DFT results

Task: estimate the PBEsol+DMFT result for VMoN (P31m) (on the lattice of TiMoN).
Answer: electronic heat capacity coefficient γ 8.172 mJ/(mol K²)

Task: estimate the PBEsol+DMFT result for V2Sn (I4/mmm) (at 9 GPa).
Answer: electronic heat capacity coefficient γ 6.618 mJ/(mol K²)

Q: What does PBEsol+DMFT give for La2Co2NiPt (Pmma) (Pmma order with 0% unlike pairs)?
A: The electronic heat capacity coefficient γ is 33.744 mJ/(mol K²).

Q: What does PBEsol+DMFT give for MoWB (P4/mbm)?
A: The electronic heat capacity coefficient γ is 4.977 mJ/(mol K²).

Q: What does PBEsol+DMFT give for Ta3Mo (P2_1/m)?
A: The electronic heat capacity coefficient γ is 8.936 mJ/(mol K²).

Q: What does PBEsol+DMFT give for Pd2P (Fm-3m)?
A: The electronic heat capacity coefficient γ is 4.413 mJ/(mol K²).

Q: What does PBEsol+DMFT give for Ta2Pd (P4/nmm)?
A: The electronic heat capacity coefficient γ is 6.048 mJ/(mol K²).

Task: estimate the PBEsol+DMFT result for La5Nb2O12 (C2/m).
Answer: electronic heat capacity coefficient γ 7.11 mJ/(mol K²)

Q: What does PBEsol+DMFT give for ordered Ta0.625Nb0.375 (P4/mmm)?
A: The electronic heat capacity coefficient γ is 3.660 mJ/(mol K²).

Q: What does PBEsol+DMFT give for CaRh2Al2 (P4/nmm)?
A: The electronic heat capacity coefficient γ is 4.140 mJ/(mol K²).

Task: estimate the PBEsol+DMFT result for Ti3S3Se2Te (P3m1) (on the lattice of Mo3S3Se2Te).
Answer: electronic heat capacity coefficient γ 16.623 mJ/(mol K²)

Task: estimate the PBEsol+DMFT result for infinite-layer SrCuO2 (P4/mmm) (-0.75% uniaxial strain along [001]).
Answer: electronic heat capacity coefficient γ 2.828 mJ/(mol K²)

Task: estimate the PBEsol+DMFT result for dimanganese nitride (Mn2N) (P6_3/mmc) (+2.4% biaxial strain in the (0001) plane).
Answer: electronic heat capacity coefficient γ 9.459 mJ/(mol K²)

Task: estimate the PBEsol+DMFT result for Co3Pt2 (P-3m1) (+1.5% biaxial strain in the (0001) plane).
Answer: electronic heat capacity coefficient γ 96.90 mJ/(mol K²)

Task: estimate the PBEsol+DMFT result for the (100) surface of Pt5NiGeSi2 (I-4m2) (3.9 Å film).
Answer: electronic heat capacity coefficient γ 13.527 mJ/(mol K²)

Q: What does PBEsol+DMFT give for Mo2CoNi (I4/mmm)?
A: The electronic heat capacity coefficient γ is 12.572 mJ/(mol K²).